First-principles data

crystal & symmetry & method & result \\
\hline
NaLiMn2O4 & Pmm2 & SevenNet-0 (machine-learned potential) & unit-cell volume (8 atoms) 85.28 Å³ \\
monoclinic ZrO$_2$ & No. 14 & rigid-ion Morse (force field) & unit-cell volume (Z = 4) 141.6 Å³; volume per atom 11.80 Å³ \\
As1 Ga2 P1 & No. 123 & DFT (r2SCAN) & unit-cell volume 71.23 Å³; number of formula units Z 1; volume per atom 17.81 Å³ \\
inverse spinel Mg$_2$SnO$_4$ & No. 74 & DFT (PBE) & unit-cell volume (28 atoms) 334.2 Å³; volume per atom 11.94 Å³ \\